Calculated properties

| formula | symmetry | method | result |
|---|---|---|---|
| rock-salt KBr | Fm-3m | DFT (PBEsol) | cell volume V (Z = 4) 281.8 Å³; volume per atom 35.22 Å³ |
| K6Au3S2 | Immm, #71 | r2SCAN meta-GGA | cell volume 683.1 Å³; number of formula units Z 2 |
| Th3As4 | I-43d, #220 | r2SCAN meta-GGA | unit cell volume 705.9 Å³; number of formula units Z 4 |
| WF5 | C2/c, #15 | r2SCAN+U+rVV10 | unit cell volume 327.6 Å³; number of formula units Z 4 |
| LiSrSb | Pnma, #62 | HSEsol | cell volume V 319.4 Å³; number of atoms in the cell 12 |
| Pd3P | Pnma, #62 | PET-OMAD-S (machine-learned potential) | volume of the unit cell (Z = 4) 227.2 Å³; volume per atom 14.20 Å³ |
| ErPt2 | Fd-3m, #227 | RPBE | unit cell volume 458.6 Å³; number of formula units Z 8 |
| ZnIn2SiN4 | I-42m, #121 | r2SCAN meta-GGA | unit-cell volume (16 atoms) 203.8 Å³ |
| AsP7 | Pm, #6 | HSE06 hybrid DFT | volume of the conventional unit cell (8 atoms) 170.7 Å³; volume per atom 21.34 Å³ |
| HfTaSi | Ima2, #46 | DFT (PBEsol) | unit-cell volume (Z = 4) 202.3 Å³; volume per atom 16.85 Å³ |
| CdZn3SnO6 | R3m | DFT (PBEsol) | conventional cell volume (hexagonal axes, 33 atoms) 416.9 Å³ |
| B3Al2Sb5 | I-4m2, #119 | PET-MAD-S 1.6+D3(BJ) (machine-learned potential) | volume of the unit cell 440.1 Å³; number of atoms in the cell 20; volume per atom 22.01 Å³ |